## orthorhombic Ga4N3P (Amm2, orthorhombic)
PBEsol results
cell volume (Z = 2): 214.2 Å³
volume per atom: 13.39 Å³